{"formula": "HfFe2Al", "sg": "Immm", "xc": "MACE-MPA-0 (machine-learned potential)", "conventional cell volume [Å³]": 109.3, "number of formula units Z": 2}
{"formula": "ZrNi2Si2", "sg": "I4/mmm", "xc": "DFT (PBEsol)", "unit-cell volume (10 atoms) [Å³]": 134.2}
{"formula": "CdSe (cadmium selenide)", "sg": "P42/mnm", "xc": "HSE12", "unit cell volume (Z = 4) [Å³]": 242.6, "volume per atom [Å³]": 30.33}
{"formula": "Th2AlSi2", "sg": "Immm", "xc": "r2SCAN meta-GGA", "volume of the conventional unit cell (10 atoms) [Å³]": 223.4}
{"formula": "La2RhCu3As4", "sg": "P-4m2", "xc": "r2SCAN meta-GGA", "conventional cell volume [Å³]": 184.5, "number of formula units Z": 1, "volume per atom [Å³]": 18.45}
{"formula": "Ba2AlTaSe6", "sg": "P4/mmm", "xc": "DFT (PBE)", "unit-cell volume [Å³]": 268.9, "number of atoms in the cell": 10, "volume per atom [Å³]": 26.89}
{"formula": "W2PtAl3", "sg": "R-3m", "xc": "PBEsol+SOC", "cell volume V (hexagonal axes, Z = 3) [Å³]": 260.7}
{"formula": "La4InSbSe2", "sg": "P2/m", "xc": "HISS", "cell volume V [Å³]": 254.5, "number of formula units Z": 1}
{"formula": "AgHg2AlSe4", "sg": "I-42m", "xc": "SOGGA", "volume of the conventional unit cell [Å³]": 418.3, "number of atoms in the cell": 16, "volume per atom [Å³]": 26.14}
{"formula": "Ga3AlAs4", "sg": "P-4m2", "xc": "r2SCAN meta-GGA", "volume of the unit cell [Å³]": 182.3, "number of formula units Z": 1, "volume per atom [Å³]": 22.78}
{"formula": "TiAl5", "sg": "P-3m1", "xc": "DFT (PBE)", "unit cell volume (12 atoms) [Å³]": 199.4, "volume per atom [Å³]": 16.61}
{"formula": "TaWB", "sg": "P4/mbm", "xc": "DFT (PBEsol)", "unit cell volume [Å³]": 152.9, "number of atoms in the cell": 12, "volume per atom [Å³]": 12.74}
{"formula": "high-temperature tetragonal niobium oxyphosphate", "xc": "HSE06 hybrid DFT", "cell volume V [Å³]": 169.8, "number of formula units Z": 2}
{"formula": "NbOBr2F", "sg": "Imm2", "xc": "r2SCAN+D4", "unit cell volume (Z = 2) [Å³]": 245.4}
{"formula": "Mg3Zn3S5Se", "sg": "P1", "xc": "r2SCAN meta-GGA", "conventional cell volume (12 atoms) [Å³]": 258.8}
{"formula": "Rb2SiH6", "sg": "Fm-3m", "xc": "DFT (PBEsol)", "unit-cell volume (Z = 4) [Å³]": 510.6}
{"formula": "Ga3BAs4", "sg": "P-43m", "xc": "DFT (PBEsol)", "volume of the unit cell (Z = 1) [Å³]": 163.1, "volume per atom [Å³]": 20.38}
{"formula": "Cd3F2Br4", "sg": "I4/mmm", "xc": "DFT (PBE)", "unit cell volume (Z = 2) [Å³]": 567.4, "volume per atom [Å³]": 31.52}
{"formula": "TiReSSe3", "sg": "P3m1", "xc": "HSE06+D3(BJ)", "volume of the unit cell (6 atoms) [Å³]": 113.4, "volume per atom [Å³]": 18.90}
{"formula": "ReSSe", "sg": "R3m", "xc": "optB88-vdW", "conventional cell volume (hexagonal axes, 9 atoms) [Å³]": 175.0, "volume per atom [Å³]": 19.45}
{"formula": "Tl2MoF5", "sg": "C2/c", "xc": "r2SCAN+U", "volume of the conventional unit cell (32 atoms) [Å³]": 578.6}
{"formula": "TiMnRhGe", "sg": "F-43m", "xc": "r2SCAN meta-GGA", "volume of the unit cell [Å³]": 209.8, "number of formula units Z": 4}
{"formula": "Ag7CuAl7BTe16", "sg": "P2", "xc": "HSEsol", "unit cell volume [Å³]": 924.8, "number of formula units Z": 1}
{"formula": "Ca2SnSiTe6", "sg": "C2/m", "xc": "r2SCAN meta-GGA", "volume of the unit cell [Å³]": 5390, "number of formula units Z": 16}